{"formula": "Sc₃Ir₂Pd", "sg": "P4/mmm", "xc": "DFT (r2SCAN)", "E_hull [meV per atom]": 7, "cohesive energy [eV/atom]": 6.13, "D(EF) [per eV per atom]": 0.35, "bare electronic specific heat coefficient γ [mJ/(mol K²)]": 4.98, "density ρ [g/cm^3]": 10.19, "formation energy per atom including spin-orbit coupling [eV/atom]": -1.046}
{"formula": "NiCu₃Al₄", "sg": "P4/mmm", "xc": "DFT (r2SCAN)", "E_hull [meV per atom]": 47, "cohesive energy [eV/atom]": 4.16, "D(EF) [per eV per atom]": 0.21, "bare electronic specific heat coefficient γ [mJ/(mol K²)]": 4.00, "density ρ [g/cm^3]": 5.90}
{"formula": "HfCu₄Zn₄", "sg": "I4/mmm", "xc": "DFT (r2SCAN)", "E_hull [meV per atom]": 93, "cohesive energy [eV/atom]": 3.17, "D(EF) [per eV per atom]": 0.31, "bare electronic specific heat coefficient γ [mJ/(mol K²)]": 6.57, "density ρ [g/cm^3]": 9.32, "formation energy per atom including spin-orbit coupling [eV/atom]": -0.078}
{"formula": "BaLaTe2", "sg": "P63/mmc", "xc": "r2SCAN+rVV10", "E_hull [meV per atom]": 50, "cohesive energy [eV/atom]": 4.79, "D(EF) [per eV per atom]": 0.54, "bare electronic specific heat coefficient γ [mJ/(mol K²)]": 5.12, "density ρ [g/cm^3]": 5.85, "formation energy per atom including spin-orbit coupling [eV/atom]": -1.922}
{"formula": "LaCuAuIn", "sg": "F-43m", "xc": "DFT (r2SCAN)", "E_hull [meV per atom]": 140, "cohesive energy [eV/atom]": 3.92, "D(EF) [per eV per atom]": 0.37, "bare electronic specific heat coefficient γ [mJ/(mol K²)]": 3.52, "density ρ [g/cm^3]": 9.77, "formation energy per atom including spin-orbit coupling [eV/atom]": -0.514}
{"formula": "Hf6Sn2Ge", "sg": "P-62m", "xc": "DFT (r2SCAN)", "E_hull [meV per atom]": 0.0, "cohesive energy [eV/atom]": 5.92, "D(EF) [per eV per atom]": 0.33, "bare electronic specific heat coefficient γ [mJ/(mol K²)]": 7.02, "density ρ [g/cm^3]": 12.06, "formation energy per atom including spin-orbit coupling [eV/atom]": -0.521}
{"formula": "CrRuRhGa", "sg": "F-43m", "xc": "DFT (r2SCAN)", "E_hull [meV per atom]": 0.0, "cohesive energy [eV/atom]": 4.92, "D(EF) [per eV per atom]": 0.02, "bare electronic specific heat coefficient γ [mJ/(mol K²)]": 0.24, "density ρ [g/cm^3]": 10.12}
{"formula": "HfWGa", "sg": "Pmmn", "xc": "DFT (r2SCAN)", "E_hull [meV per atom]": 80, "cohesive energy [eV/atom]": 6.05, "D(EF) [per eV per atom]": 0.38, "bare electronic specific heat coefficient γ [mJ/(mol K²)]": 2.67, "density ρ [g/cm^3]": 13.72, "formation energy per atom including spin-orbit coupling [eV/atom]": -0.320}
{"formula": "Mg5Zn2In", "sg": "I4/mcm", "xc": "DFT (r2SCAN)", "E_hull [meV per atom]": 43, "cohesive energy [eV/atom]": 1.81, "D(EF) [per eV per atom]": 0.38, "bare electronic specific heat coefficient γ [mJ/(mol K²)]": 7.28, "density ρ [g/cm^3]": 3.68}
{"formula": "Y₈Ag₂Zn", "sg": "C2/m", "xc": "DFT (r2SCAN)", "E_hull [meV per atom]": 27, "cohesive energy [eV/atom]": 3.82, "D(EF) [per eV per atom]": 0.71, "bare electronic specific heat coefficient γ [mJ/(mol K²)]": 18.5, "density ρ [g/cm^3]": 5.36}
{"formula": "Rb₂Pb₂PaS₆", "sg": "C2/m", "xc": "r2SCAN+rVV10", "E_hull [meV per atom]": 74, "cohesive energy [eV/atom]": 4.25, "D(EF) [per eV per atom]": 0.48, "bare electronic specific heat coefficient γ [mJ/(mol K²)]": 12.5, "density ρ [g/cm^3]": 4.97, "formation energy per atom including spin-orbit coupling [eV/atom]": -1.193}
{"formula": "Ta₄W₃", "sg": "I4/mmm", "xc": "DFT (r2SCAN)", "E_hull [meV per atom]": 20, "cohesive energy [eV/atom]": 8.04, "D(EF) [per eV per atom]": 0.82, "bare electronic specific heat coefficient γ [mJ/(mol K²)]": 13.44, "density ρ [g/cm^3]": 17.78, "formation energy per atom including spin-orbit coupling [eV/atom]": -0.072}